Simulation summary

| compound | space group | theory | result |
|---|---|---|---|
| InRuF6 | R-3 | DFT (r2SCAN) | elastic constant (C15) -0.9 GPa |
| LiCr2N3 | Cmcm, orthorhombic | DFT (r2SCAN) | magnetic moment 0.00 μB/atom |